We ran DFT (r2SCAN) on K2Cr2Al2O7 (P-3m1) and found that its magnetic moment is 0.00 μB per formula unit.
When Cu3Ni4Co (P3m1) is calculated with hybrid DFT (HSE06) (remark: another spin order may be lower), the magnetic moment is 5.60 μB per formula unit.
We ran r2SCAN+rVV10 on HfTiVTe6 (P3m1) (remark: another spin order may be lower) and found that its magnetic moment is 1.30 μB per formula unit.
We ran r2SCAN+rVV10 on Ba3As (R-3m) and found that its magnetic moment is 0.00 μB per formula unit.